formula, space group, functional, volume of the conventional unit cell (Z = 2) [Å³], volume per atom [Å³]
Sr2Bi2O2Te3, #12, hybrid DFT (HSE06), 514.0, 28.56